Cd1 S1 Se1 Zn1 (Cm, No. 8) was studied in DFT (PBEsol), where its volume of the conventional unit cell equals 374.2 Å³ and its number of formula units Z equals 4. Sr4Co2Fe2O11 (P2/m) was studied in r2SCAN+U, where its volume of the conventional unit cell (19 atoms) equals 229.1 Å³. stannite CuZn₂GaS₄ was studied in DFT (LDA), where its unit cell volume (Z = 2) equals 292.5 Å³. Within DFT (PBEsol), Hf1 N4 Zr3 (C2/m, No. 12) is found to have a unit-cell volume of 187.0 Å³, a number of formula units Z of 2 and a volume per atom of 11.69 Å³. Within r2SCANh, Ag2 Lu1 (I4/mmm, No. 139) is found to have a unit cell volume (6 atoms) of 120.5 Å³. Within DFT (PBEsol), Ca1 S2 (C2/c, No. 15) is found to have a cell volume of 256.4 Å³ and a number of atoms in the cell of 12. Within DFT (PBEsol), In3 Pb1 Ru2 (Pmma, No. 51) is found to have a unit cell volume (12 atoms) of 256.2 Å³. Within PET-OMat-S (machine-learned potential), Ge1 Ni1 (P2₁3, No. 198) is found to have a unit-cell volume of 105.4 Å³ and a number of formula units Z of 4. Within DFT (LDA), Cu1 Ga1 Se2 (P3m1, No. 156) is found to have a cell volume V of 84.05 Å³ and a number of atoms in the cell of 4. Within DFT (r2SCAN), Ge1 Si2 Sn1 (I-42d, No. 122) is found to have a unit cell volume (16 atoms) of 385.6 Å³. Mo1 O3 S1 W1 (Amm2, No. 38) was studied in DFT (r2SCAN), where its cell volume V equals 153.0 Å³ and its number of atoms in the cell equals 12. Within SevenNet-l3i5 (machine-learned potential), 15R-ZnS is found to have a unit-cell volume (hexagonal axes, Z = 15) of 607.5 Å³. Within DFT (r2SCAN), Sc1 Te1 (P4/nmm, No. 129) is found to have a cell volume V (4 atoms) of 102.7 Å³ and a volume per atom of 25.66 Å³. Hf1 I2 (P6₃/mmc, No. 194) was studied in r2SCAN+D4, where its conventional cell volume (Z = 2) equals 183.1 Å³. Hf1 Mo1 Se4 (P-3m1, No. 164) was studied in PBE+D3(BJ), where its unit-cell volume (Z = 2) equals 262.4 Å³. InGa3O6 (Cm) was studied in GFN1-xTB (tight binding), where its cell volume (20 atoms) equals 237.1 Å³.